Calculated properties

With DFT-r2SCAN, we obtain for PbAcTaO6 (P-31c) a ΔE$_f$ of -2.60 eV per atom.
With DFT-r2SCAN, we obtain for Hf$_2$MoZn (P4/mmm, No. 123) a magnitude of e²qQ/h at the Mo site of 4.38 MHz, a maximum molybdenum nuclear quadrupole resonance (NQR) frequency of 1.31 MHz, a V$_{zz}$ at the Zn nucleus of -0.07 ×10²¹ V/m², a quadrupole asymmetry parameter for zinc of 0.00, a magnitude of e²qQ/h at the Zn site of 0.219 MHz and a maximum zinc nuclear quadrupole resonance (NQR) frequency of 0.066 MHz.
Calculations on ScZnAl2 (Cmcm) with DFT-r2SCAN yield a V$_{zz}$ at the Sc nucleus of 1.57 ×10²¹ V/m², a quadrupole asymmetry parameter for scandium of 0.18, a magnitude of e²qQ/h at the Sc site of 8.35 MHz, a maximum scandium nuclear quadrupole resonance (NQR) frequency of 1.78 MHz, a V$_{zz}$ at the Zn nucleus of -1.66 ×10²¹ V/m² and a quadrupole asymmetry parameter for zinc of 0.98.
With r²SCAN+rVV10 with HSE06's edges, we obtain for Ca2HfGeO6 (Cmc21) an electron Schottky barrier at the Al(001) contact from r2SCAN+rVV10 with HSE06 band edges of 1.86 eV and a hole Schottky barrier at the Al(001) contact from r2SCAN+rVV10 with HSE06 band edges of 3.52 eV.
With r²SCAN+U, we obtain for NiTi2O2(PO4)2 (P21/c) a saturation magnetisation μ_0M_s of 0.13 T.
Calculations on Ca$_4$Cu$_3$Ga (Pmm2, No. 25) with r²SCAN+rVV10 yield a bulk modulus of 40 GPa.
With DFT-r2SCAN, we obtain for AuMo$_2$Ti$_3$ (P4/mmm, No. 123) a volume per atom of 16.1 Å3/atom.
Calculations on CsSc$_6$Te$_8$ (P$\bar{3}$, No. 147) with DFT-r2SCAN yield a G of 24 GPa and an E-modulus of 61 GPa.
Calculations on Cd$_2$CuGaTe$_4$ (I$\bar{4}$2m, No. 121) with GAM yield a ΔE$_f$ of -0.29 eV per atom.
Calculations on inverse Heusler AlCuFe$_2$ with DFT-r2SCAN yield a ħω_p (intraband, unscreened) of 6.77 eV, a lowest plasmon energy of 16.43 eV, a solar-weighted absorptance of an optically thick sample of 38 %, a visible light transmittance of a 10 nm film of 28 % and an average interband contribution to Im(ε) in the 800–2500 nm range of 14.
With PET-OMat-S (machine-learned potential), we obtain for ordered Sr$_{2.5}$Ca$_{0.5}$Hg$_2$ (P4/mmm, No. 123) an elastic tensor component C$_{44}$ of 14.47 GPa, an isotropic Poisson ratio (VRH) of 0.236, a longitudinal sound speed in the polycrystalline material of 2.613 km s⁻¹, a polycrystalline transverse sound velocity of 1.536 km s⁻¹ and an elastic Debye temperature θ$_D$ of 154.1 K.
With r²SCAN+D3(BJ), we obtain for LaO$_4$Sb (I4$_1$/a, No. 88) a softest optical mode frequency at q = 0 (negative if unstable) of 84.31 cm-1, a ⟨ε$_∞$⟩ of 4.042, a directionally averaged long-wavelength refractive index of 2.010 and a linear birefringence (e-ray index minus o-ray index) of -0.020.
With DFT-r2SCAN, we obtain for Cu$_3$Sr$_3$Zn$_2$ (Cmcm, No. 63) a ħω_p (intraband, unscreened) of 3.24 eV, a minimum unscreened plasma energy over polarizations of 2.33 eV, a lowest plasmon energy of 5.76 eV, a plasmonic figure of merit −ε′/ε″ at 633 nm of 0.99, a solar-weighted absorptance of an optically thick sample of 30 % and a visible light transmittance of a 10 nm film of 41 %.
With DFT-r2SCAN, we obtain for CaLaPdGe2 (C2/m) a density of states at the Fermi level of 0.47 per eV per atom.
Calculations on Ac(CN2)F (Cmcm) with r²SCAN shifted to the HSE06 gap yield a n$_∞$ of 1.93, an optical dielectric constant of 3.74, a refractive index at 589 nm of 1.97, a zero-frequency electronic birefringence Δn(0) of 0.390, a birefringence Δn at 589 nm of 0.429 and an Abbe value of 36.
Calculations on BiCl$_6$Fr (R$\bar{3}$, No. 148) with PET-MAD-S 1.6 (machine-learned potential) yield a softest optical mode frequency at q = 0 (negative if unstable) of 50.43 cm-1.
Calculations on fcc Cu(100) deposited on orthorhombic Pd$_7$Se$_4$(010) with r²SCAN+rVV10 yield a work of separation (WoS) of 2.64 J m⁻², a d$_{min}$ (film–substrate) of 2.48 Å and a CPD of -0.390 eV.
Calculations on the DyPtSb(1 0 0) surface (F$\bar{4}$3m, No. 216) (outermost layer half a plane of Pt, subsurface DySb, from the bulk band edges) with DFT-r2SCAN (remark: 4f levels left out) yield a conduction band minimum below the vacuum level of 3.50 eV.
With r²SCAN with HSE06 band edges, we obtain for manganese incorporated on the magnesium sublattice in double perovskite MgMoO$_6$Sr$_2$ (I4/m, No. 87) (under the most favorable growth conditions for the defect) a formation energy for E$_F$ in the middle of the band gap of -2.39 eV.
Calculations on hole carriers in ordered Ba$_{0.5}$Sr$_{0.5}$O (P4/mmm, No. 123) with r²SCAN+SOC yield a peak thermoelectric power factor per relaxation time at 300 K for a thermopower magnitude of 100 μV/K or more of 12 ×10¹⁰ W/(m K² s).
Calculations on Y5Sb4S (I4/m) with Meep, on r²SCAN+rVV10 yield an extinction ratio of the wire grid at 248 nm of 32.6 dB and a WGP transmission T (λ = 248 nm) of 44 %.
With DFT-r2SCAN, we obtain for AlB$_6$V$_2$ (P6/mmm, No. 191) a V 3d contribution to N(E$_F$) in states per eV per V atom of 0.83, an Al 3p contribution to N(E$_F$) in states per eV per Al atom of 0.008 and a B 2p contribution to N(E$_F$) in states per eV per B atom of 0.064.
With r²SCAN+rVV10, we obtain for Cl$_6$NaScSn (P$\bar{3}$1c, No. 163) a density-of-states mass of conduction electrons of 3.1 m_0, an effective density of states in the conduction band at 300 K of 1.3e+20 cm⁻³, an energy separation between the two lowest conduction bands of 0.17 eV, a m$_h$* of 0.69 m_0, a valence-band density-of-states effective mass of 0.66 m_0 and a valence band effective density of states N$_v$ at 300 K of 1.4e+19 cm⁻³.
With PBE0, we obtain for a pair made of gallium incorporated on the silicon sublattice and hafnium incorporated on the silicon sublattice in low quartz (O$_2$Si) (remark: Ga_Si–Hf_Si(+1) has rearranged away from the named sites; the host may rearrange around Ga_Si–Hf_Si(+1)) an E$_b$ (> 0 is attractive) for (Ga$_\text{Si}$-Hf$_\text{Si}$)$^{+}$ formed from Ga$_\text{Si}^{+}$ + Hf$_\text{Si}^{0}$ of 0.41 eV.